First-principles data

compound	symmetry	case	functional	magnetic moment [μB/atom]
tetragonal ClEuF	P4/nmm	+1% uniaxial strain along [001]	PBEsol+SOC	2.32